Computed values

| Formula | Space group | Functional | Remark | Result |
|---|---|---|---|---|
| Ce₂NiF₁₀·8H₂O | P2₁/c | r2SCAN+U+rVV10 | - | mean spins with what they induce (Ni) 2 μB |
| Co₂PbKBr₈ | R3̄ | r2SCAN | - | mean spins with what they induce (Co) 3.5 μB |
| Li3MnRuO6 | C2 | r2SCAN+U | - | mean spins with what they induce (Mn) 3 μB; mean spins with what they induce (Ru) 3 μB |
| Mn2Al | I4/mmm | r2SCAN | With all its spins parallel, the crystal lies 41 meV per spin above this order in r2SCAN, which is far less than in the model. So its spins don't follow the model, and none of these values can be relied on | mean spins with what they induce (Mn) 3.09 μB |
| Gd3CdAlS7 | P63 | r2SCAN | - | mean spins with what they induce (Gd) 7 μB |
| CrVO4 | Imma | r2SCAN+U | - | mean spins with what they induce (Cr) 3 μB |
| ScZr2Co2 | P4/mbm | r2SCAN | - | mean spins with what they induce (Co) 0.80 μB |
| Cu2O3 | R-3c | r2SCAN | - | mean spins with what they induce (Cu) 1.44 μB |
| ordered Ba₀.₅Sr₀.₅Fe₂O₄ | Imm2 | r2SCAN | - | mean spins with what they induce (Fe) 4.58 μB |
| CrCuGeS₄ | Imma | r2SCAN | - | mean spins with what they induce (Cr) 3 μB |
| EuCa₃Cl₄F₄ | P4mm | r2SCAN+U | - | mean spins with what they induce (Eu) 6.99 μB |
| Co₂AgCsCl₆ | C2/c | r2SCAN+U+rVV10 | - | mean spins with what they induce (Co) 3 μB |
| VZnMg₆O₈ | P4/mmm | r2SCAN | - | mean spins with what they induce (V) 2.93 μB |
| FeAsO₄ | P3₁21 | r2SCAN+U | - | mean spins with what they induce (Fe) 5 μB |
| ordered Cs₀.₅K₀.₅EuSb | P4mm | r2SCAN+U | - | mean spins with what they induce (Eu) 6.95 μB |
| FeCa₄O₅ | C2/m | r2SCAN+U | - | mean spins with what they induce (Fe) 4 μB |
| V₂IrCsO₈ | P3̄ | r2SCAN | - | mean spins with what they induce (Ir) 1.98 μB |
| Ir₃FeSc₄ | I4/mmm | r2SCAN | - | mean spins with what they induce (Fe) 1.54 μB |
| NiCu₂Tl₂F₆ | C2/m | r2SCAN+U | - | mean spins with what they induce (Ni) 2 μB |
| C₆H₁₆CoN₁₀O₈ | P1̄ | r2SCAN+rVV10 | - | mean spins with what they induce (Co) 3 μB |
| VCs₂F₄ | I4/mmm | r2SCAN+U | - | mean spins with what they induce (V) 3 μB |
| PtNiNa₂O₄ | P2/m | r2SCAN+U | - | mean spins with what they induce (Ni) 2 μB |
| FeKCl₄ | Pnna | r2SCAN+U+rVV10 | - | mean spins with what they induce (Fe) 5 μB |
| EuSrSi₂N₄ | I4̄ | r2SCAN+U | - | mean spins with what they induce (Eu) 7 μB |